Calculated properties

Q: What does DFT (r2SCAN) give for Ti7TaO16 (P-42m)?
A: The volume of the unit cell (24 atoms) is 278.6 Å³ and the volume per atom is 11.61 Å³.

Task: estimate the DFT (LDA) result for CdSnSeTe (P4/nmm).
Answer: volume of the conventional unit cell (Z = 2) 208.7 Å³

Q: What does HSE06+D3 give for CTe2 (Pa-3) (remark: doubtful: two programs disagree under rev-vdW-DF2)?
A: The cell volume (Z = 4) is 476.5 Å³.

Task: estimate the DFT (LDA) result for K3RbN4F2 (Cm).
Answer: unit cell volume 346.0 Å³ and number of formula units Z 2

Task: estimate the r²SCAN+rVV10 result for PbO (P4/nmm).
Answer: unit cell volume (Z = 2) 73.77 Å³ and volume per atom 18.44 Å³

Task: estimate the DFT (PBE) result for SiSn (P63mc).
Answer: unit cell volume 111.1 Å³ and number of formula units Z 2

Q: What does EAM (force field) give for Ag3Pt2 (R-3m)?
A: The volume of the conventional unit cell (hexagonal axes, Z = 3) is 234.3 Å³.

Q: What does hybrid DFT (HSE06) give for Tl2LaAcSe4 (P2/m)?
A: The conventional cell volume (Z = 1) is 268.6 Å³.

Task: estimate the r²SCAN+rVV10 result for NiZn3S5 (Pmn21).
Answer: unit cell volume (Z = 8) 1318 Å³ and volume per atom 18.30 Å³

Task: estimate the r²SCAN+rVV10 result for CuBr (P63/mmc).
Answer: volume of the conventional unit cell 85.24 Å³ and number of atoms in the cell 4

Task: estimate the MACE-MPA-0 (machine-learned potential) result for NdCd3 (Fm-3m) (remark: not the ground state).
Answer: conventional cell volume (16 atoms) 389.7 Å³

Task: estimate the DFT (r2SCAN) result for Al4P2BiSb (P-4m2).
Answer: unit cell volume 201.5 Å³ and number of atoms in the cell 8

Q: What does DFT (PBE) give for Cs6OBr4 (R-3c)?
A: The unit cell volume (hexagonal axes) is 2993 Å³, the number of atoms in the cell is 66 and the volume per atom is 45.35 Å³.

Task: estimate the SevenNet-0 (machine-learned potential) result for MoP2 (C2/m).
Answer: cell volume V 176.2 Å³ and number of formula units Z 4

Q: What does r²SCAN+rVV10 give for WSrBa2O6 (C2/m)?
A: The unit cell volume (Z = 2) is 313.6 Å³.

Q: What does MACE-MPA-0 (machine-learned potential) give for LaBaTe2 (R-3m)?
A: The unit-cell volume (hexagonal axes) is 457.6 Å³ and the number of formula units Z is 3.